DFT results

When S3Zr in P21/m, monoclinic is calculated with r2SCAN+rVV10, the nearest neighbours (S–S) is 2.07 Å and the nearest neighbours (Zr–S) is 2.61 Å.
We ran r2SCAN on AlLiMo2O8 in P-1, triclinic and found that its calculated band gap is 4.06 eV.
When La2Rh3AgAs4 in P-4m2 is calculated with r2SCAN, the nearest neighbours (Rh–As) is 2.46 Å, the nearest neighbours (Ag–As) is 2.62 Å and the nearest neighbours (La–As) is 3.27 Å.
We ran r2SCAN+rVV10 on ordered HgSe0.5S0.5 in P-4m2, tetragonal and found that its interband ε2 (0.5 eV) is 4.5, its interband ε2 (0.75 eV) is 4.2, its interband ε2 (1 eV) is 3.9, its interband ε2 (1.25 eV) is 3.9, its interband ε2 (1.5 eV) is 3.9 and its interband ε2 (2 eV) is 4.6.
When a single N ↔ O site swap in N3OTi4 in Pm-3m, cubic (charge: 0) is calculated with r2SCAN, the energy to exchange two nearby atoms is -0.78 eV.
We ran MACE-MPA-0 (machine-learned potential) on Cr3PtZr8 in C222, orthorhombic and found that its formation energy is -0.05 eV per atom.
We ran r2SCAN+rVV10 with HSE06 band edges on Pd(001) on BaO-terminated cubic perovskite-type BaZrO3(001) and found that its electron barrier is 2.28 eV.
We ran r2SCAN+U on AsNi2O6Zn in P1, triclinic and found that its gap slope with pressure is 3.1 meV/GPa, its calculated gap slope with log volume is -0.57 eV, its calculated least direct gap slope with log volume is -0.63 eV, its log moment slope with log volume is 0.48 and its hydrostatic bulk modulus is 187 GPa.